MoSe<sub>2</sub>(0001)/Bi<sub>2</sub>Al<sub>4</sub>O<sub>9</sub>(100) stack; r²SCAN+rVV10; work of separation per unit area: 0.153 J m-2; minimum interfacial distance: 3.50 angstrom; interface dipole potential step ΔV: -0.0516 eV
SrZn<sub>2</sub>As<sub>2</sub>(0001)/hexagonal CdS(0001)A stack; r²SCAN+rVV10; work of separation per unit area: 0.92 J m-2; minimum interfacial distance: 2.54 angstrom; interface dipole potential step ΔV: 0.32 eV
ZnO(10-10)/BaBiO<sub>3</sub>(20-1) stack; r²SCAN+rVV10; work of separation per unit area: 1.45 J m-2; minimum interfacial distance: 1.92 angstrom; interface dipole potential step ΔV: 1.95 eV
YOF(0001)/Ca<sub>2</sub>Ge(100) stack; r²SCAN+rVV10; work of separation per unit area: 0.46 J m-2; minimum interfacial distance: 2.29 angstrom; interface dipole potential step ΔV: -0.79 eV
Ca-ended CaSnO<sub>3</sub>(010)/Cr(110) interface; r²SCAN+rVV10 (remark: this method failed a lab check: a work of adhesion's change between two substrates); interface separation energy: 1.32 J m-2; work of adhesion (limited to the metal's work of cohesion): 1.32 J m-2; equilibrium contact angle: 125 degrees
Ba<sub>4</sub>Sb<sub>2</sub>O(001)/Cs<sub>2</sub>O(0001) stack; r²SCAN+rVV10; work of separation per unit area: 0.25 J m-2; minimum interfacial distance: 3.92 angstrom; interface dipole potential step ΔV: 0.68 eV
LiTl(110)/CoPt(001) stack, coincidence cell 2; r²SCAN+rVV10; work of separation per unit area: 2.85 J m-2; minimum interfacial distance: 2.56 angstrom; junction contact potential: -1.43 eV
Al(111)/BiGaO<sub>3</sub>(010) stack; r²SCAN+rVV10 (remark: this method failed a lab check: work of separation); work of separation per unit area: 0.282 J m-2
Pm-3m SrTiO3(110) on P21/m PbTi3O7(100); r²SCAN+rVV10; work of separation per unit area: 1.36 J m-2; minimum interfacial distance: 1.87 angstrom; interface dipole potential step ΔV: 0.807 eV
R-3m GeSb2Te4(0001) on R-3 YI3(0001); r²SCAN+rVV10; work of separation per unit area: 0.23 J m-2; minimum interfacial distance: 4.15 angstrom; interface dipole potential step ΔV: 0.11 eV
rhombohedral MoS<sub>2</sub>(0001)/Ta<sub>2</sub>O<sub>5</sub>(100) stack; r²SCAN+rVV10; work of separation per unit area: 0.39 J m-2; minimum interfacial distance: 2.98 angstrom; interface dipole potential step ΔV: -0.22 eV
Au(111)/Pt<sub>3</sub>Si(10-1) stack; r²SCAN+rVV10; work of separation per unit area: 2.40 J m-2; minimum interfacial distance: 2.33 angstrom; junction contact potential: 0.07 eV
WS<sub>2</sub>(0001)/AgCoO<sub>2</sub>(0001) stack; r²SCAN+rVV10; work of separation per unit area: 1.04 J m-2; minimum interfacial distance: 2.29 angstrom; interface dipole potential step ΔV: 0.57 eV
I-42d MgGeP2(110) on P42/mnm SnO2(110); r²SCAN+rVV10; work of separation per unit area: 1.58 J m-2; minimum interfacial distance: 1.67 angstrom; interface dipole potential step ΔV: -1.07 eV
InTaO<sub>4</sub>(010)/Pt(111) interface; r²SCAN+rVV10 (remark: this method failed a lab check: a work of adhesion's change between two substrates); interface separation energy: 1.49 J m-2; work of adhesion (limited to the metal's work of cohesion): 1.49 J m-2; equilibrium contact angle: 107 degrees
P-3m1 TiTe2(0001) on Pnma NiSi(011); r²SCAN+rVV10; work of separation per unit area: 0.830 J m-2; minimum interfacial distance: 2.58 angstrom; junction contact potential: 0.240 eV
triclinic HfZrO<sub>4</sub>(101) [baddeleyite (-101)]/TiS<sub>3</sub>(001) stack; r²SCAN+rVV10; work of separation per unit area: 0.534 J m-2; minimum interfacial distance: 2.88 angstrom; interface dipole potential step ΔV: 0.778 eV
CoCr<sub>2</sub>O<sub>4</sub>(100)/NdOCl(001) stack; r²SCAN+rVV10; work of separation per unit area: 1.40 J m-2; minimum interfacial distance: 2.32 angstrom; interface dipole potential step ΔV: 0.21 eV
PdSb<sub>2</sub>(100)/LaOF(001) stack; r²SCAN+rVV10 (remark: this method failed a lab check: work of separation); work of separation per unit area: 0.506 J m-2
Fd-3m LaRh2(100) on Fd-3m Bi2Ru2O7(100); r²SCAN+rVV10; work of separation per unit area: 3.87 J m-2; minimum interfacial distance: 2.28 angstrom; junction contact potential: -2.38 eV
Fm-3m KBr(100) on Cmcm Ca3VN3(100); r²SCAN+rVV10; work of separation per unit area: 0.469 J m-2; minimum interfacial distance: 2.79 angstrom; interface dipole potential step ΔV: 0.0196 eV
C2/m TaSb2(10-1) on R3m GeTe(11-20); r²SCAN+rVV10 (remark: this method failed a lab check: work of separation); work of separation per unit area: 0.51 J m-2
Ni<sub>5</sub>Ge<sub>3</sub>(100)/TmMg(110) stack; r²SCAN+rVV10; work of separation per unit area: 3.61 J m-2; minimum interfacial distance: 2.48 angstrom; junction contact potential: 1.00 eV
Imma MgB7(010) on Cmc21 BaZnF4(010); r²SCAN+rVV10; work of separation per unit area: 1.24 J m-2; minimum interfacial distance: 1.94 angstrom; interface dipole potential step ΔV: 1.12 eV
RuAl(100)/InGaO<sub>3</sub>(0001) stack, coincidence cell 4; r²SCAN+rVV10 (remark: this method failed a lab check: work of separation); work of separation per unit area: 2.32 J m-2
Cu(100)/Ni<sub>2</sub>B(211) stack; r²SCAN+rVV10; work of separation per unit area: 3.59 J m-2; minimum interfacial distance: 2.06 angstrom; junction contact potential: -0.67 eV
Fm-3m KCl(110) on R-3m KPrO2(10-14); r²SCAN+rVV10; work of separation per unit area: 0.387 J m-2; minimum interfacial distance: 2.76 angstrom; interface dipole potential step ΔV: 0.562 eV
LaZn(110)/ScAlO<sub>3</sub>(001) stack; r²SCAN+rVV10 (remark: this method failed a lab check: work of separation); work of separation per unit area: 1.89 J m-2
Pm-3m AuZn(100) on Pm-3n W(100); r²SCAN+rVV10; work of separation per unit area: 4.10 J m-2; minimum interfacial distance: 2.62 angstrom; junction contact potential: -0.05 eV
Co<sub>2</sub>FeAl(110)/TiRe(110) stack; r²SCAN+rVV10; work of separation per unit area: 4.99 J m-2; minimum interfacial distance: 2.50 angstrom; junction contact potential: 0.13 eV
ScNi<sub>2</sub>(110)/MnSb(10-10) stack; r²SCAN+rVV10; work of separation per unit area: 2.70 J m-2; minimum interfacial distance: 2.40 angstrom; junction contact potential: -0.60 eV
BP(110)/Sr<sub>2</sub>B<sub>2</sub>O<sub>5</sub>(001) stack; r²SCAN+rVV10; work of separation per unit area: 0.86 J m-2; minimum interfacial distance: 1.49 angstrom; interface dipole potential step ΔV: 2.11 eV